DFT results

Compound; Symmetry; Functional; Ambipolar carrier mobility [cm²/(V s)]
Ag2Ba3S4; C2/m, no. 12; PBEsol, with HSE06's band energies; 13.7